DFT results

r2SCAN predicts that Ga8ZnY2 in P4/mmm, No. 123 has a real part of the dielectric function at 633 nm of -17 and a dielectric loss factor ε″ at 633 nm wavelength of 33.